First-principles data

| formula | symmetry | method | remark | result |
|---|---|---|---|---|
| L11 CoPt | R-3m | r²SCAN | - | net magnetic moment 2.2 μB per formula unit |
| Ba6Pd3Au | P21/m | r²SCAN | - | total magnetic moment per formula unit 0.00 μB |
| NaMnSe2 | I-4m2 | SCAN | another spin order may be lower | total magnetic moment 4.0 μB per formula unit |
| CoNiBeSi | P42/mmc | r²SCAN | - | total spin moment 1.02 μB/formula unit |
| Ca3USi2O10 | C2/m | HSE | - | total spin moment 0.00 μB/formula unit |
| NiAsO4 | I41md | r2SCAN+U | - | net moment per formula unit 1.00 μB |
| garnet-type Na3Li3Sc2F12 | - | r²SCAN | - | magnetic moment 0.00 μB per formula unit |
| CoNiCu | Imm2 | optB88-vdW | another spin order may be lower | net magnetic moment 2.22 μB per formula unit |
| MgZnGe2As4 | I-4 | r²SCAN | - | net moment 0.00 μB/formula unit |
| Cs3Tl(TeO3)2 | P-3 | HSE | - | total spin moment per formula unit 0.00 μB |
| Rb3W2F9 | R3m | r2SCAN+U | - | net moment 0.00 μB/formula unit |
| Zn2Mn2SeTe3 | P3m1 | GGA-PBE | another spin order may be lower | net magnetic moment 9.58 μB per formula unit |